DFT results

Ag3Bi7S12 in C2/m by r2SCAN → stiffness matrix element C44 6.8 GPa, stiffness matrix element C55 19.5 GPa, stiffness matrix element C66 22.5 GPa, stiffness matrix element C15 -10.4 GPa, stiffness matrix element C25 -5.9 GPa, stiffness matrix element C35 -14.1 GPa
TaRhIr2 in P4/mmm by r2SCAN → stiffness matrix element C11 542 GPa, stiffness matrix element C12 210 GPa, stiffness matrix element C13 234 GPa, stiffness matrix element C33 529 GPa, stiffness matrix element C44 252 GPa, stiffness matrix element C66 246 GPa
Al3Y2 in Fdd2 by r2SCAN → stiffness matrix element C44 49.8 GPa, stiffness matrix element C55 51.3 GPa, stiffness matrix element C66 44.0 GPa
Ag3Mg9Y in C2/m by r2SCAN → stiffness matrix element C46 -0.9 GPa
Co2IrNi8 in C2/m by r2SCAN → stiffness matrix element C11 380 GPa, stiffness matrix element C12 189 GPa, stiffness matrix element C13 116 GPa, stiffness matrix element C22 304 GPa, stiffness matrix element C23 201 GPa, stiffness matrix element C33 375 GPa
MgV4O10·4H2O in P-1 by r2SCAN+U → stiffness matrix element C11 87.9 GPa, stiffness matrix element C12 37.7 GPa, stiffness matrix element C13 19.1 GPa, stiffness matrix element C22 101 GPa, stiffness matrix element C23 33.6 GPa, stiffness matrix element C33 86.8 GPa
C12H12CuN12 in C2/c by r2SCAN+rVV10 → stiffness matrix element C44 6.1 GPa, stiffness matrix element C55 12.0 GPa, stiffness matrix element C66 5.4 GPa, stiffness matrix element C15 -9.6 GPa, stiffness matrix element C25 -2.9 GPa, stiffness matrix element C35 -2.2 GPa
C16H12N2NiO5 in P-1 by r2SCAN+rVV10 → stiffness matrix element C11 20.0 GPa, stiffness matrix element C12 11.9 GPa, stiffness matrix element C13 10.8 GPa, stiffness matrix element C22 25.0 GPa, stiffness matrix element C23 12.1 GPa, stiffness matrix element C33 29.1 GPa
defect chalcopyrite CdGa2Te4 by r2SCAN+rVV10 → stiffness matrix element C11 48.6 GPa, stiffness matrix element C12 20.8 GPa, stiffness matrix element C13 28.1 GPa, stiffness matrix element C33 49.1 GPa, stiffness matrix element C44 27.1 GPa, stiffness matrix element C66 22.7 GPa
K2ZrF6 in C2/c by r2SCAN → stiffness matrix element C46 -7.3 GPa
Al5Ni2Sr in Immm by r2SCAN → stiffness matrix element C44 49.8 GPa, stiffness matrix element C55 61.9 GPa, stiffness matrix element C66 80.7 GPa
B5H2InO10 in C2 by r2SCAN → stiffness matrix element C46 -6.3 GPa
AgPS5Ti in P-1 by r2SCAN+rVV10 → stiffness matrix element C24 -0.8 GPa, stiffness matrix element C25 1.6 GPa, stiffness matrix element C26 -0.7 GPa, stiffness matrix element C34 -1.4 GPa, stiffness matrix element C35 -1.3 GPa, stiffness matrix element C36 2.3 GPa
La3O24Y13 in P1 by r2SCAN → stiffness matrix element C44 62.5 GPa, stiffness matrix element C55 56.5 GPa, stiffness matrix element C66 56.3 GPa, stiffness matrix element C14 -0.3 GPa, stiffness matrix element C15 -0.4 GPa, stiffness matrix element C16 -0.3 GPa
Ge6Mn6Tm in P6/mmm by r2SCAN → stiffness matrix element C11 272 GPa, stiffness matrix element C12 65.6 GPa, stiffness matrix element C13 58.2 GPa, stiffness matrix element C33 322 GPa, stiffness matrix element C44 85.1 GPa
As2S3Sc6Sn in C2/m by r2SCAN → stiffness matrix element C44 79.6 GPa, stiffness matrix element C55 48.9 GPa, stiffness matrix element C66 47.8 GPa, stiffness matrix element C15 13.5 GPa, stiffness matrix element C25 -8.4 GPa, stiffness matrix element C35 -9.0 GPa